Calculated properties

W52Ni37Al11 glass by r²SCAN (remark: a learned potential made the glass; some cells are partly ordered; this method failed its lab check) => thermal conductivity κ at 100 K 2.04 W/m-K, thermal conductivity κ at 150 K 2.91 W/m-K, thermal conductivity κ at 200 K 3.74 W/m-K, thermal conductivity κ at 250 K 4.56 W/m-K, thermal conductivity κ at 400 K 7.04 W/m-K, thermal conductivity κ at 500 K 8.71 W/m-K